Calculated properties

When BaCaLa2Rh [P4/mmm] is calculated with r2SCAN meta-GGA, the Drude plasma frequency is 2.48 eV, the rms electron group velocity at EF is 3.19 ×10⁵ m/s, the ρ0 × λ is 26.9 ×10⁻¹⁶ Ω m², the smallest intraband plasma frequency is 2.20 eV, the largest principal plasma frequency is 2.62 eV and the resistivity × MFP along the best axis is 25.1 ×10⁻¹⁶ Ω m². We ran r2SCAN meta-GGA on MgInGe [P-62m] and found that its CIE 1976 lightness is 88, its CIELAB red-green coordinate a* is -1, its yellowness (b*) is -1 and its C* value in CIELAB color space is 1. We ran HSE06 + SOC on holes in ScPtBi [F-43m] and found that its maximum power factor divided by relaxation time at 900 K with a Seebeck coefficient magnitude of at least 100 μV/K is 19 ×10¹⁰ W/(m K² s). We ran r2SCAN meta-GGA on Sc3GeN [P4/mbm] and found that its germanium electric field gradient (Vzz) is 7.26 ×10²¹ V/m², its asymmetry parameter η of the Ge EFG tensor is 0.23, its magnitude of CQ(Ge) is 34.4 MHz, its Ge NQR frequency ν_NQR (highest line) is 5.71 MHz, its nitrogen electric field gradient (Vzz) is 0.67 ×10²¹ V/m² and its asymmetry parameter η of the N EFG tensor is 0.00. When ordered In0.125Ga0.75Al0.125 [P4/mmm] is calculated with r2SCAN meta-GGA, the real part of the dielectric constant at a wavelength of 633 nm is -60 and the imaginary part of the dielectric function at 633 nm is 21. When Pd7P [Aea2] is calculated with r2SCAN meta-GGA, the mean net atomic charge of Pd from Bader analysis is -0.04 e and the mean net atomic charge of P from Bader analysis is 0.26 e. When ordered Mn2Ga0.5Al0.5 [Cmmm] is calculated with DFT-LDA, the calculated energy gap is 0.00 eV. We ran r²SCAN+U on BiNi2InO6 [R3] and found that its frequency of the highest phonon mode is 618 cm⁻¹, its highest Γ-point LO phonon wavenumber is 610 cm⁻¹, its centroid of the phonon DOS is 334 cm⁻¹, its Debye temperature θD from the average phonon frequency is 642 K, its largest frequency gap in the phonon band structure is 11 cm⁻¹ and its zero-point energy is 62.2 meV/atom. When La2Be2O5 [C2/c] (at 600 K) is calculated with r2SCAN meta-GGA, the median heat-carrier MFP is 0.89 nm, the median group speed of heat-conducting phonon modes is 2.2 km/s and the median lifetime of heat-carrying phonons is 0.49 ps. When ordered AlAs0.8Sb0.2 [I-4] (uniaxial strain ∥ [001]: +2.25%, transverse dimensions constant) is calculated with r2SCAN meta-GGA, the electron band mass is 0.33 mₑ. When CsPuCl4 [P21/c] is calculated with r²SCAN+U, the distance to the convex hull is 34 meV/atom and the density is 4.10 g/cm3. We ran r2SCAN meta-GGA on Rh3AgIn4 [R-3m] and found that its worst-axis ρ0λ is 38.5 ×10⁻¹⁶ Ω m². When YTiS3 [Pnma] is calculated with r2SCAN meta-GGA, the Drude plasma frequency is 1.04 eV, the rms electron group velocity at EF is 2.44 ×10⁵ m/s, the ρ0 × λ is 114 ×10⁻¹⁶ Ω m², the smallest intraband plasma frequency is 0.76 eV, the largest principal plasma frequency is 1.17 eV and the resistivity × MFP along the best axis is 93.0 ×10⁻¹⁶ Ω m². We ran r²SCAN+U on perovskite KVF3 [Pm-3m] and found that its net spin moment is 0.00 μ_B/atom. When the interface between Mo2C and InAlAs2 (001) is calculated with r²SCAN with HSE06 band edges (remark: this method failed a lab check: a barrier's change between two contacts on one III–V crystal; this method failed a lab check: a barrier's change between two nitrides or other such compounds on Si or Ge), the Schottky barrier to the conduction band is 0.58 eV and the Schottky barrier to the valence band is 0.78 eV. When LiTl2CrF6 [Fm-3m] is calculated with r²SCAN+U, the Nv at room temperature is 1.6e+20 per cm³, the ΔE to next VB (same spin) is 0.07 eV and the energy separation between the spin-up and spin-down valence-band maxima is 0.46 eV. When Sc2Pt4AlSi3 [P-4m2] is calculated with r2SCAN meta-GGA, the bulk modulus B is 173 GPa. We ran r²SCAN+U on CrZrSnO6 [P42nm] and found that its G-modulus is 91.9 GPa, its tensile modulus is 242 GPa, its Poisson coefficient is 0.32, its density is 5.76 g/cm3, its bulk modulus −V(∂P/∂V) is 219 GPa and its AU is 1.5. When CsCdNpTe3 [Cmcm] is calculated with r²SCAN+rVV10, the Np atomic magnetic moment μ(Np) is 3.86 Bohr magnetons. When YTi4N6 [Cmcm] is calculated with r2SCAN meta-GGA, the Y 4d partial density of states at the Fermi level per eV per Y atom is 0.054, the Ti 3d partial density of states at the Fermi level per eV per Ti atom is 0.35 and the N 2p partial density of states at the Fermi level per eV per N atom is 0.046. When Mg3ZnGe2O8 [P-3m1] is calculated with DSH, the calculated energy gap is 6.68 eV. We ran r2SCAN meta-GGA on Ti2NiPd6 [Fmmm] and found that its 44 component of the elastic stiffness tensor in Voigt notation is 67.8 GPa, its 55 component of the elastic stiffness tensor in Voigt notation is 92.9 GPa and its 66 component of the elastic stiffness tensor in Voigt notation is 82.7 GPa. When a film of Bi2TeO6 (010) on ZnGeP2 (100) is calculated with r²SCAN+rVV10 with HSE06 band edges, the valence-band edge of Bi2TeO6 above that of ZnGeP2 is -1.46 eV and the conduction-band edge of Bi2TeO6 above that of ZnGeP2 is -0.36 eV. When CsErZnSe3 [Cmcm] is calculated with r²SCAN+rVV10, the Cs root mean square displacement (1D RMSD) at 298 K is 0.146 Å, the Er root mean square displacement (1D RMSD) at 298 K is 0.101 Å, the Zn root mean square displacement (1D RMSD) at 298 K is 0.115 Å and the Se root mean square displacement (1D RMSD) at 298 K is 0.103 Å.